r2SCAN+rVV10 run on NiRbBr3 (space group P63/mmc), (11-20) face, 7.2 Å thick film (remark: not the ground state) finished: max. atomic spin moment ms = 1.555 μ_B
HSE06 run on MnGe2SeTe2 (space group I4/mmm) (remark: not the ground state) finished: max. atomic spin moment ms = 4.702 μ_B
RS-DDH run on ZnNiBaBr6 (space group P312) finished: max. atomic spin moment ms = 1.622 μ_B
BEEF-vdW run on NiCuGe3O8 (space group Cm), under biaxial strain of -2.25% in the (100) plane finished: max. atomic spin moment ms = 1.601 μ_B, ΔE vs. the undeformed cell = 12.92 meV atom⁻¹, average in-plane normal stress (+ tensile, − compressive) = -8.567 GPa
r2SCAN0 run on C6H16CoN10O8 (space group P-1) finished: max. atomic spin moment ms = 2.795 μ_B
TASK run on CuGdOSe (space group P4/nmm) finished: max. atomic spin moment ms = 6.747 μ_B
HISS run on MnTiTe4 (space group P-3m1), pressurized to 2 GPa finished: max. atomic spin moment ms = 4.063 μ_B
r2SCAN+rVV10 run on MoOCl3 (space group P21/c) finished: max. atomic spin moment ms = 0.452 μ_B